First-principles data

Calculations on NaAsTe₂ (space group R3̄m, rhombohedral) with r²SCAN+rVV10 yield a cell volume V (hexagonal axes, Z = 3) of 337.9 Å³ and a volume per atom of 28.16 Å³.

With PBE, we obtain for AgBiI4 (space group Imma) a cell volume V (Z = 4) of 1021 Å³.

With MACE-MPA-0 (machine-learned potential), we obtain for Zn₇CdS₆Se₂ (space group P3m1, trigonal) a cell volume V (16 atoms) of 348.4 Å³.

With revTPSS, we obtain for Bi₂YO₄Cl (space group P4/mmm, tetragonal) a cell volume V of 132.8 Å³ and a number of atoms in the cell of 8.

With r2SCAN, we obtain for VCa₃CAs₂ (space group P6̄m2, hexagonal) a cell volume V of 157.8 Å³, a number of formula units Z of 1 and a volume per atom of 22.54 Å³.

Calculations on SnPbBa₂O₆ (space group P4/mmm, tetragonal) with PBEsol yield a cell volume V of 148.7 Å³ and a number of formula units Z of 1.

With PBE, we obtain for Zr₄CN₃ (space group Pm3̄m, cubic) a cell volume V (Z = 1) of 98.89 Å³.

With r2SCAN, we obtain for NbTiInO₆ (space group P4₂nm, tetragonal) a cell volume V (Z = 2) of 209.3 Å³.

Calculations on Hf4MnOs2Ir (space group P4/mmm) with r2SCAN yield a cell volume V (Z = 1) of 134.2 Å³.

Calculations on Al₆WTi (space group P4/mmm, tetragonal) with r2SCAN yield a cell volume V (Z = 1) of 121.0 Å³.

With r2SCAN, we obtain for VTi₂C₂N (space group I4mm, tetragonal) a cell volume V of 114.0 Å³ and a number of formula units Z of 2.

With r2SCAN, we obtain for ReP3 (space group Pnma) a cell volume V (16 atoms) of 248.3 Å³ and a volume per atom of 15.52 Å³.

Calculations on ordered Hf₀.₅Zr₀.₅S₂ (space group Pc, monoclinic) with PBEsol yield a cell volume V of 235.4 Å³ and a number of atoms in the cell of 12.

Calculations on NaCaYS₃O₁₂ (space group R3c, rhombohedral) with r2SCAN yield a cell volume V (hexagonal axes, Z = 6) of 1665 Å³.

Calculations on ordered Al₀.₅Ga₀.₅P (space group P4̄m2, tetragonal) with LDA yield a cell volume V (4 atoms) of 79.24 Å³ and a volume per atom of 19.81 Å³.

Calculations on Ni₂PtCoSi₄ (space group Pm, monoclinic) with SevenNet-l3i5 (machine-learned potential) yield a cell volume V (Z = 1) of 102.5 Å³.

With r²SCAN+D3(BJ), we obtain for ordered Sb₂Se₀.₅Te₂.₅ (space group C2/m, monoclinic) a cell volume V (20 atoms) of 637.4 Å³.

With r2SCAN, we obtain for PtMnO₄ (space group I4₁md, tetragonal) a cell volume V of 241.2 Å³, a number of formula units Z of 4 and a volume per atom of 10.05 Å³.

With vdW-DF3-opt1, we obtain for Ta3WTi2C6 (space group P-3m1) a cell volume V (Z = 1) of 127.1 Å³.

With PBE, we obtain for Pt₆Ni₂Nb (space group P3̄1m, trigonal) a cell volume V (Z = 1) of 133.7 Å³ and a volume per atom of 14.86 Å³.

With RPBE, we obtain for SnZn₂Ag (space group F4̄3m, cubic) a cell volume V of 322.8 Å³ and a number of atoms in the cell of 16.

Calculations on C₆H₆In₂F₂O₄ (space group P1̄, triclinic) with SevenNet-0+D3(BJ) (machine-learned potential) yield a cell volume V of 215.8 Å³ and a number of atoms in the cell of 20.

Calculations on FeMg₂B₆ (space group C2/m, monoclinic) with MACE-MPA-0 (machine-learned potential) yield a cell volume V of 158.6 Å³ and a number of formula units Z of 2.

Calculations on Rh4Pt4In2P (space group P4/mmm) with r2SCAN yield a cell volume V of 169.1 Å³, a number of atoms in the cell of 11 and a volume per atom of 15.37 Å³.

Calculations on GeSc₂Te₄ (space group I4̄m2, tetragonal) with HSE06 yield a cell volume V (Z = 2) of 404.5 Å³.

Calculations on Ti3Co3GeSi2 (space group P-62m) with LDA yield a cell volume V (9 atoms) of 112.3 Å³ and a volume per atom of 12.48 Å³.

With LDA, we obtain for PtSnS₂Se₂ (space group Pm, monoclinic) a cell volume V of 123.3 Å³ and a number of formula units Z of 1.

Calculations on fcc metallic rhodium with PBE+D3 yield a cell volume V (4 atoms) of 54.60 Å³.

Calculations on KGe₂N₃ (space group Cmc2₁, orthorhombic) with HSE06 yield a cell volume V of 312.2 Å³ and a number of formula units Z of 4.

Calculations on CdBaAsF (space group P4/nmm, tetragonal) with r2SCAN yield a cell volume V of 187.6 Å³, a number of formula units Z of 2 and a volume per atom of 23.45 Å³.

Calculations on Ca₂Sr₂Sb₂S (space group I4/mmm, tetragonal) with MS-PBEl yield a cell volume V (14 atoms) of 477.9 Å³.

With PBEsol, we obtain for NbAl₂BaO₆ (space group I4̄2m, tetragonal) a cell volume V (20 atoms) of 212.0 Å³.